Simulation summary

Q: What does DFT-r2SCAN give for MoGaAl4 (space group P6322)?
A: The volume of the unit cell is 181.6 Å³, the number of formula units Z is 2 and the volume per atom is 15.13 Å³.

Q: What does DFT-PBE give for KCu$_2$Se$_2$ (potassium copper selenide) (space group I4/mmm)?
A: The volume of the unit cell (Z = 2) is 221.2 Å³ and the volume per atom is 22.12 Å³.

Task: estimate the DFT-PBE result for ZrTiSi$_2$O$_8$ (space group P1).
Answer: volume of the unit cell 262.4 Å³ and number of formula units Z 1

Task: estimate the DFT-PBEsol result for GaAl$_2$P$_3$ (gallium aluminum phosphide) (space group I$\bar{4}$m2).
Answer: volume of the unit cell 247.3 Å³ and number of atoms in the cell 12

Task: estimate the DFT-PBEsol result for SiC (space group C2/m).
Answer: volume of the unit cell 171.8 Å³, number of atoms in the cell 16 and volume per atom 10.74 Å³

Task: estimate the DFT-HSE06 result for Nb4Ta4SiGe3 (space group Amm2).
Answer: volume of the unit cell 407.8 Å³ and number of formula units Z 2

Task: estimate the DFT-r2SCAN result for Li$_2$MgS$_2$ (lithium magnesium sulfide) (space group Pna2$_1$).
Answer: volume of the unit cell 359.4 Å³ and number of atoms in the cell 20

Task: estimate the r2SCAN+D3(BJ) result for C$_{23}$H$_{25}$NO$_4$ (space group P$\bar{1}$) (remark: doubtful: the cell isn't fully relaxed).
Answer: volume of the unit cell (Z = 2) 979.3 Å³ and volume per atom 9.238 Å³

Task: estimate the DFT-r2SCAN result for BaHfS$_3$ (barium hafnium sulfide) (space group R$\bar{3}$c).
Answer: volume of the unit cell (hexagonal axes) 740.9 Å³ and number of formula units Z 6

Task: estimate the rigid-ion Morse (force field) result for TiSiO$_4$ (space group Pmn2$_1$).
Answer: volume of the unit cell (12 atoms) 112.5 Å³ and volume per atom 9.374 Å³

Q: What does SevenNet-l3i5 (machine-learned potential) give for ordered Sn$_{0.5}$Ge$_{0.5}$O$_2$ (space group Cmmm)?
A: The volume of the unit cell (12 atoms) is 133.8 Å³.

Q: What does DFT-PBEsol give for BaC$_6$ (barium carbide) (space group P6/mmm)?
A: The volume of the unit cell (7 atoms) is 84.91 Å³.

Q: What does DFT-HSE06 give for RhPt2Al3 (space group P4/mmm)?
A: The volume of the unit cell is 83.72 Å³ and the number of atoms in the cell is 6.

Task: estimate the DFT-r2SCAN result for SrPt3Ge (space group P4/nmm).
Answer: volume of the unit cell (10 atoms) 193.2 Å³ and volume per atom 19.32 Å³

Q: What does DFT-PBEsol give for V$_2$WSi$_3$Ge$_3$ (space group C2)?
A: The volume of the unit cell (Z = 2) is 244.8 Å³.

Q: What does DFT-r2SCAN give for Ba$_4$In$_3$ intermetallic (space group R$\bar{3}$m)?
A: The volume of the unit cell (hexagonal axes, 21 atoms) is 925.5 Å³.

Q: What does DFT-PBEsol give for Sn$_2$SbAuTe$_5$ (space group P3m1)?
A: The volume of the unit cell is 258.1 Å³, the number of atoms in the cell is 9 and the volume per atom is 28.68 Å³.

Q: What does r2SCAN+D4 give for La2AgCuSi2 (space group P-6m2)?
A: The volume of the unit cell is 134.3 Å³ and the number of atoms in the cell is 6.

Q: What does DFT-PBE give for Ru$_2$RhPt intermetallic (space group I4/mmm)?
A: The volume of the unit cell (Z = 2) is 114.3 Å³ and the volume per atom is 14.29 Å³.

Task: estimate the r2SCAN+rVV10 result for C3H9Cl2N5 (space group P-1).
Answer: volume of the unit cell (Z = 2) 392.5 Å³ and volume per atom 10.33 Å³

Task: estimate the PET-OMat-S (machine-learned potential) result for BeMg$_3$Hg$_3$S$_7$ (beryllium magnesium mercury sulfide) (space group R3m).
Answer: volume of the unit cell (hexagonal axes, 42 atoms) 984.7 Å³

Task: estimate the PET-OMat-S (machine-learned potential) result for Nb2WCN2 (space group Amm2).
Answer: volume of the unit cell (12 atoms) 132.1 Å³

Task: estimate the BEEF-vdW result for LuScN$_2$ (lutetium scandium nitride) (space group C2/m).
Answer: volume of the unit cell (Z = 6) 303.2 Å³

Q: What does DFT-HSE06 give for CdZr$_3$N (cadmium zirconium nitride) (space group Cmcm)?
A: The volume of the unit cell is 365.4 Å³ and the number of atoms in the cell is 20.

Task: estimate the DFT (LDA) result for PbCdSnSe$_3$ (lead cadmium tin selenide) (space group C2).
Answer: volume of the unit cell 305.3 Å³, number of atoms in the cell 12 and volume per atom 25.44 Å³

Task: estimate the DFT-r2SCAN result for K$_2$NaAlAs$_2$O$_6$ (space group P$\bar{3}$m1).
Answer: volume of the unit cell (Z = 1) 164.3 Å³ and volume per atom 13.69 Å³

Q: What does DFT-HSE06 give for SrAl$_2$O$_4$ (strontium aluminum oxide) (space group Pnma)?
A: The volume of the unit cell is 282.8 Å³ and the number of formula units Z is 4.

Q: What does DFT-r2SCAN give for CsMgZn$_3$P$_3$ (cesium magnesium zinc phosphide) (space group Pmm2)?
A: The volume of the unit cell is 178.3 Å³ and the number of formula units Z is 1.

Q: What does SevenNet-0 (machine-learned potential) give for ordered ZnS$_{0.5}$Se$_{0.5}$ (space group Cm)?
A: The volume of the unit cell is 526.0 Å³ and the number of atoms in the cell is 24.

Task: estimate the DFT-PBE result for Co4HfTaGe4 (space group Cmmm).
Answer: volume of the unit cell 286.3 Å³, number of atoms in the cell 20 and volume per atom 14.31 Å³

Q: What does DFT-PBE give for KH (space group Fm-3m)?
A: The volume of the unit cell (8 atoms) is 185.8 Å³.

Q: What does DFT-r2SCAN give for RaPdCl$_6$ (radium palladium chloride) (space group R$\bar{3}$m)?
A: The volume of the unit cell (hexagonal axes) is 639.0 Å³ and the number of atoms in the cell is 24.